{"compound": "CuInNi", "space_group": "F-43m", "method": "GGA-PBEsol", "cell volume V [Å³]": 192.5, "number of formula units Z": 4, "volume per atom [Å³]": 16.04}
{"compound": "F3MnNa", "space_group": "Pnma", "method": "LAK", "cell volume V [Å³]": 250.0, "number of atoms in the cell": 20}
{"compound": "Ga6PSb5", "space_group": "C2", "method": "PET-OMat-S (machine-learned potential)", "cell volume V (24 atoms) [Å³]": 678.8, "volume per atom [Å³]": 28.28}
{"compound": "LiO4ScZn2", "space_group": "I-42m", "method": "optB88-vdW", "cell volume V [Å³]": 197.0, "number of atoms in the cell": 16}